With derived from AMSET without the carriers' screening of phonons (r²SCAN's bands fitted to HSE06's, with spin-orbit coupling), and from the phonons' Boltzmann equation (r²SCAN), we obtain for tetragonal Ag4GeO4 [P42/n, #86] a peak p-type ZT at 600 K with the lattice thermal conductivity scaled from 300 K of 0.529.

Calculations on CdI2-type VI2 (-1.5% strain applied along the [1-100] axis) with r²SCAN+D3(BJ) yield a lowest zone-center optical phonon frequency (negative if imaginary) of 90.18 cm-1.

Calculations on NaAg2AsCl6 [R3] with r²SCAN with spin–orbit coupling yield a hole-band spin splitting of 40 meV, a valence-band spin-splitting coefficient α of 0.23 eV Å, a CB spin splitting of 39 meV and a CB spin-splitting coefficient α of 0.33 eV Å.

Calculations on trigonal barium gallium antimonide (BaGaSb) [P3m1, #156] with r²SCAN+rVV10 and r²SCAN (remark: signs depend on the cell's orientation) yield an e15 of -0.33 C/m2, an e22 of -0.68 C/m2, an e31 of -0.44 C/m2 and an e33 of -0.17 C/m2.

With r2SCAN, we obtain for the (101) surface plane of tetragonal copper zinc aluminum sulfide (CuZn2AlS4) [I-42m, #121] (terminated by half a plane of Cu over S) a calculated Eg(surface) of 2.19 eV.

With r2SCAN, we obtain for a film of Al0.5Sn0.5O1.5N0.17 on 4H-SiC (remark: a learned potential made the glass) a gate insulator density ρ_ins of 4.796 g/cm³.

With r2SCAN, we obtain for rhombohedral hafnium aluminum nitride (Hf2AlN) [R-3m, #166] a resistivity × MFP, worst axis of 16.0 ×10⁻¹⁶ Ω m².

Calculations on the samarium self-interstitial in monoclinic CsSm(CO3)2 [C2/c, #15] with HSE06 (remark: 4f levels left out) yield a charge-state transition level (+1/+3) referenced to the VBM of 3.57 eV and a charge-state transition level (+1/+3) under the CBM of 2.47 eV.